Computed values

| Crystal | Symmetry | Functional | Result |
|---|---|---|---|
| CdRhPdZn | F-43m | optB88-vdW | unit cell volume (Z = 4) 249.9 Å³ |
| CoNi3B2 | #42 | MACE-MPA-0 (machine-learned potential) | unit cell volume 210.0 Å³; number of formula units Z 4 |
| Ba3SnSi3Se | R3c | r2SCAN+rVV10 | unit cell volume (hexagonal axes, 48 atoms) 1565 Å³; volume per atom 32.61 Å³ |
| Cs2HfClBr5 | #107 | OFR2 | unit cell volume 607.8 Å³; number of formula units Z 2 |
| InScGaAl2N5 | Cm | DFT-HSE06 | unit cell volume 245.0 Å³; number of atoms in the cell 20 |
| W4Si8N16Se3 | #2 | r2SCAN+rVV10 | unit cell volume 811.6 Å³; number of formula units Z 2 |
| NiCuAs2 | P-3m1 | PET-OMat-S (machine-learned potential) | unit cell volume (Z = 1) 61.53 Å³ |
| MnRu2As | Fm-3m | SevenNet-0 (machine-learned potential) | unit cell volume 219.4 Å³; number of formula units Z 4; volume per atom 13.71 Å³ |
| HfTiSi4 | #38 | DFT-PBE | unit cell volume 184.5 Å³; number of formula units Z 2 |
| SnGe7 | #121 | PET-OMAD-S (machine-learned potential) | unit cell volume 386.7 Å³; number of formula units Z 2 |
| YTaC2 | #166 | DFT-r2SCAN | unit cell volume (hexagonal axes, 12 atoms) 157.8 Å³ |
| PrTiO3 | #62 | DFT-PBE | unit cell volume 249.4 Å³; number of atoms in the cell 20 |